compound  symmetry  functional  result
InAl3SbAs3  Pmm2, No. 25  hybrid DFT (HSE06)  volume of the conventional unit cell (8 atoms) 205.6 Å³
YHfPtPd  F-43m, No. 216  DFT (r2SCAN)  volume of the conventional unit cell (16 atoms) 313.1 Å³
RbCrTe2  R-3m, No. 166  r2SCANh  volume of the conventional unit cell (hexagonal axes) 374.0 Å³; number of formula units Z 3
VMo3Se8  P-6m2, No. 187  r2SCAN+rVV10  volume of the conventional unit cell (12 atoms) 247.9 Å³
Ca3Pd6Sn2Pb  C2/m, No. 12  hybrid DFT (HSE06)  volume of the conventional unit cell (24 atoms) 516.6 Å³
ReRh2  Cmcm, No. 63  hybrid DFT (HSE06)  volume of the conventional unit cell 163.7 Å³; number of atoms in the cell 12
SnSiO4  I-4, No. 82  DFT (r2SCAN)  volume of the conventional unit cell 214.5 Å³; number of formula units Z 2
CrAsTe4  P2/m  r2SCAN+rVV10  volume of the conventional unit cell (Z = 1) 161.5 Å³
Sc6VTe2  P-62m, No. 189  PET-MAD-S 1.6 (machine-learned potential)  volume of the conventional unit cell 203.6 Å³; number of formula units Z 1
K2PtC2  P-3m1, No. 164  DFT (PBE)  volume of the conventional unit cell (Z = 1) 122.9 Å³; volume per atom 24.58 Å³
CdZn2SeTe2  I-4m2  r2SCAN+SOC  volume of the conventional unit cell (Z = 2) 342.8 Å³
Cs2NiFe(CN)6  Fm-3m, No. 225  r2SCAN+rVV10  volume of the conventional unit cell (Z = 4) 1052 Å³
NaAgSc2O4  P-3m1  DFT (r2SCAN)  volume of the conventional unit cell 101.5 Å³; number of atoms in the cell 8
RhIrCu4  P4/mmm, No. 123  PET-OMAD-S (machine-learned potential)  volume of the conventional unit cell 73.50 Å³; number of formula units Z 1
TaWO5(OH)  Cm, No. 8  r2SCAN+rVV10  volume of the conventional unit cell (18 atoms) 222.1 Å³
Ge3Si5  R3m  DFT (r2SCAN)  volume of the conventional unit cell (hexagonal axes) 505.3 Å³; number of formula units Z 3; volume per atom 21.05 Å³
Ti5Sn2H8  Cmmm, No. 65  DFT (r2SCAN)  volume of the conventional unit cell (30 atoms) 303.3 Å³
TiV2SiC4  Pmm2, No. 25  DFT (r2SCAN)  volume of the conventional unit cell (Z = 1) 92.03 Å³
CoFe  C2/m, No. 12  PET-OMat-S (machine-learned potential)  volume of the conventional unit cell 80.45 Å³; number of atoms in the cell 8; volume per atom 10.06 Å³
RuCu3Al4  P4/mmm, No. 123  MACE-MPA-0 (machine-learned potential)  volume of the conventional unit cell (8 atoms) 105.4 Å³; volume per atom 13.17 Å³
YSc3Ga2N6  P2/m  DFT (r2SCAN)  volume of the conventional unit cell (Z = 1) 137.0 Å³; volume per atom 11.41 Å³
C7H4Br2O  P21/m, No. 11  r2SCAN+D3(BJ)  volume of the conventional unit cell 355.1 Å³; number of atoms in the cell 28
GdLiAl3  I4mm  MACE-MPA-0 (machine-learned potential)  volume of the conventional unit cell 193.6 Å³; number of formula units Z 2; volume per atom 19.36 Å³
Zr4RhAg  Cmmm  DFT (PBEsol)  volume of the conventional unit cell 234.3 Å³; number of formula units Z 2